{"formula": "rhombohedral EuCmO4", "sg": "R-3m", "xc": "DFT-r2SCAN", "energy above the convex hull [meV atom⁻¹]": 28, "cohesive energy Ec [eV/atom]": 5.70, "DOS(EF) [per eV per atom]": 0.67, "band-structure Sommerfeld coefficient γ_band [×10⁻⁴ k_B/K per atom]": 1.90, "density [g cm⁻³]": 9.72, "M_tot [μB per formula unit]": 11}
{"formula": "amorphous Sb25Ag7Ge7Se61", "xc": "r²SCAN+rVV10", "remark": "a learned potential made the glass", "vibrational entropy at room temperature [k_B per atom]": 5.36, "zero-point energy [meV atom⁻¹]": 22.8}